Calculated properties

compound & space group & system & method & static refractive index in the independent-particle approximation & long-wavelength birefringence in the independent-particle approximation \\
\hline
MgCd2Te3 & Cc & gap: G0W0, wavelength: 248, thickness: 500 & r2SCAN with independent particles and G0W0's gap, at long wavelengths & 2.45 & 0.006 \\
Tl2CdGeTe4 & I-42m & gap: HSE06, wavelength: 589, thickness: 500 & r2SCAN with independent particles and HSE06's gap, at long wavelengths & 3.279 & 0.101 \\